At the r²SCAN and r²SCAN+rVV10 level, Ba2TiS4 (Pnma) shows an electronic permittivity of 5.28, an ionic permittivity of 9.81, a refractive index of 2.30, a birefringence of 0.104, a reflectance below the gap of 0.155 and an electronic polarisability of 26.8 Å³ per formula unit.